Computed values

AgCuGa₂O₄ [P6̄m2, hexagonal] by PBEsol+U => cell volume 91.66 Å³, number of atoms in the cell 8
Hf2Zr2S3 [P-3m1] by r2SCAN => cell volume 129.9 Å³, number of atoms in the cell 7
HfCl2 [R3m] by optB88-vdW => cell volume (hexagonal axes, 9 atoms) 187.3 Å³
Cu₄In₃Sb [Cmmm, orthorhombic] by r2SCAN => cell volume 309.4 Å³, number of formula units Z 2
HfZr₂Li₃ [I4/mmm, tetragonal] by r2SCAN => cell volume (Z = 4) 447.9 Å³
K₃Lu₃Se₂S₄ [C2/m, monoclinic] by PET-MAD-S 1.6 (machine-learned potential) => cell volume 623.3 Å³, number of atoms in the cell 24, volume per atom 25.97 Å³
Y6Si2SbTe3 [C2/m] by r²SCAN+rVV10 => cell volume (24 atoms) 671.5 Å³
Rh₆SnSb [Fm3̄m, cubic] by r2SCAN => cell volume 484.5 Å³, number of atoms in the cell 32, volume per atom 15.14 Å³
Cs2Pb2ClF5 [Imm2] by r²SCAN+rVV10 => cell volume 478.4 Å³, number of atoms in the cell 20
Lu2Sc3GaN6 [Pm] by PBEsol => cell volume 139.0 Å³, number of atoms in the cell 12
Ni₅Cr₂O₈ [Immm, orthorhombic] by r²SCAN+U => cell volume 288.0 Å³, number of formula units Z 2
PtCu₂ [C2/m, monoclinic] by EAM (force field) => cell volume 145.2 Å³, number of atoms in the cell 12
Ga3AlP4 [P-4m2] by LDA => cell volume 158.3 Å³, number of formula units Z 1
Ir₂TaAl [I4/mmm, tetragonal] by PBEsol => cell volume 118.6 Å³, number of atoms in the cell 8
Cs2PdTeSe [Pmc21] by HSE06 => cell volume 357.6 Å³, number of formula units Z 2, volume per atom 35.76 Å³
KCN [R3m, rhombohedral] by HSE06 => cell volume (hexagonal axes) 180.5 Å³, number of formula units Z 3
Hg₂Zn₃S₃Te₂ [R3m, rhombohedral] by LDA => cell volume (hexagonal axes) 729.7 Å³, number of formula units Z 3, volume per atom 24.32 Å³
Pd₅In [Cmmm, orthorhombic] by PET-OMAD-S (machine-learned potential) => cell volume (Z = 2) 182.8 Å³, volume per atom 15.23 Å³
W2Al [I4/mcm] by TM => cell volume 182.1 Å³, number of atoms in the cell 12
double perovskite Ba₂MnWO₆ [Fm3̄m, cubic] by PBEsol (remark: not the ground state) => cell volume 539.9 Å³, number of formula units Z 4, volume per atom 13.50 Å³
CH₄ [I4̄3m, cubic] by PBEsol+D3(BJ) => cell volume 90.83 Å³, number of atoms in the cell 10
Cu₂InGaTe₄ [I4̄, tetragonal] by PBEsol => cell volume 450.3 Å³, number of atoms in the cell 16
VFe₄ [I4/mmm, tetragonal] by r2SCAN (remark: doubtful) => cell volume 120.1 Å³, number of atoms in the cell 10, volume per atom 12.01 Å³
C15 YRh₂ by r2SCAN => cell volume 421.7 Å³, number of atoms in the cell 24